Compound; Symmetry; Functional; Result
Tl₂S; P31m, trigonal; r2SCAN meta-GGA; "unit cell volume 275.8 Å³; number of formula units Z 3"
CaNbNi₁₀; Pmmm, orthorhombic; r2SCAN meta-GGA; "cell volume V 152.0 Å³; number of atoms in the cell 12"
Tl; P63/mmc; PET-MAD-S 1.6 (machine-learned potential); "unit cell volume 60.12 Å³; number of atoms in the cell 2"
Y2SeS; R3m; HSE06 hybrid DFT; "volume of the conventional unit cell (hexagonal axes) 269.6 Å³; number of formula units Z 3; volume per atom 22.47 Å³"
MoWTi2O8; Cm; r2SCAN meta-GGA; cell volume V (24 atoms) 292.8 Å³
ScO; R-3m; r²SCAN+D3(BJ); cell volume (hexagonal axes, 12 atoms) 168.8 Å³
Pr₂MgPtO₆; P2₁/c, monoclinic; r2SCAN meta-GGA; "conventional cell volume 246.8 Å³; number of formula units Z 2; volume per atom 12.34 Å³"
In5Al2Sb7; I-4m2; PET-OMat-S (machine-learned potential); volume of the conventional unit cell (Z = 2) 968.9 Å³